Crystal; Space group; System; Method; Longest distance from Al to its first shell of neighbours [Å]; Mean transverse strain [%]
GaAl2N3; Immm; under uniaxial strain of -1.6% in the [010] direction; r2SCAN; 2.066; 0.507